Calculated properties

- TlBiSTe [R3m]: GGA-PBEsol unit cell volume (hexagonal axes, Z = 3) 357.9 Å³
- MnFe3Ni8 [Fmmm]: MEAM (force field) unit cell volume (48 atoms) 545.0 Å³
- NaCuZrSe3 (sodium copper zirconium selenide) [Pnma, orthorhombic]: r²SCAN volume of the conventional unit cell (24 atoms) 539.5 Å³, volume per atom 22.48 Å³
- Zr2GeO6 [P2/c, monoclinic]: r²SCAN unit cell volume (36 atoms) 388.4 Å³